r²SCAN + spin-orbit coupling run on half-Heusler HoPtSb, p-type transport (remark: The undoped crystal's own electrons and holes change the coefficient by 10 μV/K or more up to 10¹⁹ per cm³ at 600 K and up to 10¹⁹ at 900 K, and the second set's often at heavier doping and lower temperature too. Those values hang on the gap, and on giving electrons and holes the same relaxation time. In the DFT code and without spin-orbit coupling, HSE06 gives these bands a gap of 0.74 eV) finished: Seebeck coefficient at 600 K (doping 1e+18 per cm³) = 99 μV/K, Seebeck coefficient at 600 K (doping 1e+19 per cm³) = 246 μV/K, Seebeck coefficient at 600 K (doping 1e+20 per cm³) = 108 μV/K
r²SCAN run on Rb2FeTe3O12 in R-3m finished: computed least direct gap = 0.29 eV, computed band gap with spin-orbit coupling = 0.27 eV
PET-MAD-S 1.6 (machine-learned potential) run on cesium potassium silver fluoride CsKAgF₅ in Pmm2, orthorhombic, periodic 2/2 multilayer finished: volume = 20 Å³/atom
HSE06 + spin-orbit coupling run on potassium mercury arsenide KHgAs in P6₃/mmc, hexagonal, n-type carriers finished: Seebeck coefficient at 900 K (doping 1e+18 per cm³) = -103 μV/K, Seebeck coefficient at 900 K (doping 1e+19 per cm³) = -125 μV/K, Seebeck coefficient at 900 K (doping 1e+20 per cm³) = -108 μV/K
GGA-PBEsol run on (010)-oriented BiAs₃Se₆ surface in P2₁/m, monoclinic, film thickness 5.7 Å finished: surface ionization energy = 5.3 eV
r²SCAN run on Mg₄PdGa₃ intermetallic in Pmm2, orthorhombic finished: volume = 18 Å³/atom
r²SCAN run on Y₂Fe₁₄Co₃ intermetallic in R3̄m, rhombohedral finished: volume = 14 Å³/atom
HSE run on potassium sodium bismuth antimonide K₂Na₄BiSb in P6̄m2, hexagonal finished: computed least direct gap = 0.46 eV, computed band gap with spin-orbit coupling = 0.09 eV, computed least direct gap with spin-orbit coupling = 0.09 eV
r²SCAN + spin-orbit coupling run on o-SiP finished: undoped Seebeck coefficient with scattering by density of states (900 K) = -307 μV/K
r²SCAN run on Ti2Ni3Pt4 in C2/m finished: elastic constant (C11) = 344 GPa, elastic constant (C12) = 196 GPa, elastic constant (C13) = 155 GPa, elastic constant (C22) = 314 GPa, elastic constant (C23) = 185 GPa, elastic constant (C33) = 345 GPa
r²SCAN run on SiO₂ in Pbca, orthorhombic finished: lowest optical phonon at the zone centre (negative if imaginary) = 213.6 cm⁻¹, mean electronic relative permittivity = 3.205, long-wavelength refractive index (mean over directions) = 1.790; vs lab value: SiO2 (amorphous): electronic permittivity 2.25, refractive index 1.46 (infrared)
HSE run on molysite (FeCl₃) in R3̄, rhombohedral, (101̄4) surface, outermost layer FeCl₂, subsurface Cl, from the bulk band edges finished: surface ionization energy = 9.1 eV
r²SCAN run on zirconium palladium silicide ZrPd₂Si₂ in I4/mmm, tetragonal, neutral vacant Si site (Vac_Si), 25-site supercell finished: mean outward shift of the defect site's first shell of neighbours = -0.132 Å, largest shift of a host atom = 0.328 Å
r²SCAN with HSE06 band edges run on lithium hafnium fluoride Li₂HfF₆ in P3̄1m, trigonal, Eu on the Li site (Eu_Li) finished: unpaired electrons (charge +2) = 6, unpaired electrons (charge +1) = 7, unpaired electrons (charge 0) = 8, unpaired electrons (charge -1) = 7, unpaired electrons (charge -2) = 8
optB86b-vdW run on niobium telluride NbTe₃ in P2₁/m, monoclinic finished: net moment = 0.0 μB/atom
HSE06 + spin-orbit coupling run on ordered Hf₀.₂₅Zr₀.₇₅S₂ in R3̄m, rhombohedral finished: undoped Seebeck coefficient (a, 900 K) = -446 μV/K, undoped Seebeck coefficient (c, 900 K) = 275 μV/K